Q: What does r²SCAN+rVV10 give for rhombohedral potassium bismuth neptunium sulfide (K3Bi3NpS8) (No. 166)?
A: The hole effective mass in the ab plane is 1.5 m_e.

Q: What does r²SCAN+rVV10 give for C6H12O4·H2O (C2)?
A: The valence-band hole effective mass at an angle of 10° to a is 1.5 m_e, the hole effective mass at 10° from the normal to the ab plane is 4.1 m_e and the hole effective mass along the b axis is 10 m_e.

Q: What does r²SCAN give for orthorhombic YPTe (No. 62)?
A: The hole effective mass along the b axis is 0.44 m_e, the a-axis hole mass mh,a is 1.2 m_e and the effective mass of holes in the c direction is 1.2 m_e.

Q: What does r²SCAN give for monoclinic Ba2AgP2O8 (No. 12)?
A: The hole effective mass along the b axis is 1.9 m_e, the valence-band hole effective mass at an angle of 5° to a is 5.5 m_e and the hole effective mass at 5° from the normal to the ab plane is 49 m_e.

Q: What does r²SCAN+U give for triclinic Mo2O13P3 (No. 2)?
A: The a-axis hole mass mh,a is 1.4 m_e.

Task: estimate the r²SCAN+U+rVV10 result for tetragonal MnTlBrCl2 (No. 123).
Answer: hole effective mass in the ab plane 2.6 m_e and effective mass of holes in the c direction 1.6 m_e

Task: estimate the r²SCAN+rVV10 result for triclinic Sn2Se3S (No. 2).
Answer: hole effective mass at 24 degrees from the crystallographic c direction 0.77 m_e, mh* (15° from a*) 1.1 m_e and hole effective mass at 14° from the b axis 1.4 m_e

Q: What does r²SCAN give for monoclinic SrThP2O8 (No. 5)?
A: The hole effective mass along the b axis is 2.1 m_e, the hole effective mass mh* at 2° to the [10−1] axis is 2.2 m_e and the hole effective mass mh* at 6° to the [101] axis is 7.4 m_e.